Cl4KMnRb in P21/m by r2SCAN+U+rVV10 -> magnetic moment 0.00 Bohr magnetons per atom
Co2Ni2PdPt5 in P2/m by LDA+SOC -> magnetic moment 0.65 Bohr magnetons per atom